{"compound": "Mg3Cu2", "space_group": "P-3m1", "method": "r2SCAN meta-GGA", "electrons per atom (filled shells, Cu 3d)": 9.9, "band centre from the Fermi level (filled shells, Cu 3d) [eV]": -3.14}
{"compound": "TaO2(OH)", "space_group": "P1", "method": "r2SCAN meta-GGA", "electrons per atom (filled shells, Ta 5d)": 2.3, "band centre from the valence band top (filled shells, Ta 5d) [eV]": -3.86, "electrons per atom (filled shells, O 2p)": 4.9, "band centre from the valence band top (filled shells, O 2p) [eV]": -2.83, "electrons per atom (filled shells, H 1s)": 0.3, "band centre from the valence band top (filled shells, H 1s) [eV]": -6.40}
{"compound": "La2In3Al2", "space_group": "C2/m", "method": "r2SCAN meta-GGA", "electrons per atom (filled shells, In 5p)": 2.0, "band centre from the Fermi level (filled shells, In 5p) [eV]": -2.72, "electrons per atom (filled shells, Al 3p)": 2.0, "band centre from the Fermi level (filled shells, Al 3p) [eV]": -2.56}
{"compound": "LaNi4Ge2", "space_group": "R-3m", "method": "r2SCAN meta-GGA", "electrons per atom (filled shells, Ge 4s)": 1.4, "band centre from the Fermi level (filled shells, Ge 4s) [eV]": -9.22, "electrons per atom (filled shells, Ge 4p)": 3.1, "band centre from the Fermi level (filled shells, Ge 4p) [eV]": -3.49}
{"compound": "C9H16BNS", "space_group": "Cc", "method": "r2SCAN+rVV10", "electrons per atom (filled shells, N 2p)": 2.9, "band centre from the valence band top (filled shells, N 2p) [eV]": -6.17, "electrons per atom (filled shells, S 3p)": 4.2, "band centre from the valence band top (filled shells, S 3p) [eV]": -2.22}
{"compound": "C7H5AgN2", "space_group": "P21/c", "method": "r2SCAN+rVV10", "electrons per atom (filled shells, H 1s)": 0.7, "band centre from the valence band top (filled shells, H 1s) [eV]": -6.49}
{"compound": "VCrRhPt", "space_group": "I-4m2", "method": "r2SCAN meta-GGA", "electrons per atom (filled shells, Pt 5d)": 8.8, "band centre from the Fermi level (filled shells, Pt 5d) [eV]": -4.14}